Simulation summary

Within r2SCAN shifted to the HSE06 gap, Sr2NbN3 in C2/c is found to have an onset of direct absorption at 1 per μm of 3.42 eV, a calculated onset above band gap of 0.06 eV, an onset of direct absorption at 10 per μm of 3.56 eV, a direct absorption at 589 nm of 0.00 per μm and an efficiency of an ideal solar cell 0.5 μm thick by direct absorption of 1.6 %.
monoclinic C7H9N3O in P2_1/c was studied in r2SCAN+rVV10 shifted to the HSE06 gap, where its onset of direct absorption at 1 per μm equals 3.88 eV, its calculated onset above band gap equals 0.19 eV, its onset of direct absorption at 10 per μm equals 3.89 eV, its direct absorption at 589 nm equals 0.00 per μm and its efficiency of an ideal solar cell 0.5 μm thick by direct absorption equals 0.1 %.
monoclinic H2O10P3V in P2_1/c was studied in r2SCAN+U shifted to the HSE06 gap, where its onset of direct absorption at 1 per μm equals 3.53 eV, its calculated onset above band gap equals 0.15 eV, its onset of direct absorption at 10 per μm equals 5.61 eV, its direct absorption at 589 nm equals 0.00 per μm and its efficiency of an ideal solar cell 0.5 μm thick by direct absorption equals 0.9 %.
Within r2SCAN shifted to the HSE06 gap, BaBe2(BO3)2 in C2/c is found to have an onset of direct absorption at 1 per μm of 7.76 eV, a calculated onset above band gap of 0.32 eV, an onset of direct absorption at 10 per μm of 8.48 eV, a direct absorption at 589 nm of 0.00 per μm and an efficiency of an ideal solar cell 0.5 μm thick by direct absorption of 0.0 %.
monoclinic HfNa2S2Se in C2/m was studied in r2SCAN shifted to the HSE06 gap, where its onset of direct absorption at 1 per μm equals 3.26 eV, its calculated onset above band gap equals 0.42 eV, its onset of direct absorption at 10 per μm equals 3.36 eV, its direct absorption at 589 nm equals 0.00 per μm and its efficiency of an ideal solar cell 0.5 μm thick by direct absorption equals 2.2 %.
Within r2SCAN+rVV10 shifted to the HSE06 gap, monoclinic Cs2KPaS4 in P2/m is found to have an onset of direct absorption at 1 per μm of 3.05 eV, a calculated onset above band gap of 0.32 eV, an onset of direct absorption at 10 per μm of 3.41 eV, a direct absorption at 589 nm of 0.00 per μm and an efficiency of an ideal solar cell 0.5 μm thick by direct absorption of 3.7 %.
hexagonal Cs2Mo3O12Te in P6_3 was studied in r2SCAN shifted to the HSE06 gap, where its onset of direct absorption at 1 per μm equals 3.92 eV, its calculated onset above band gap equals 0.04 eV, its onset of direct absorption at 10 per μm equals 4.55 eV, its direct absorption at 589 nm equals 0.00 per μm and its efficiency of an ideal solar cell 0.5 μm thick by direct absorption equals 0.1 %.
monoclinic Br6K2NpTl in P2_1/c was studied in r2SCAN+rVV10 shifted to the HSE06 gap, where its onset of direct absorption at 1 per μm equals 4.49 eV, its calculated onset above band gap equals 0.87 eV, its onset of direct absorption at 10 per μm equals 4.76 eV, its direct absorption at 589 nm equals 0.00 per μm and its efficiency of an ideal solar cell 0.5 μm thick by direct absorption equals 0.2 %.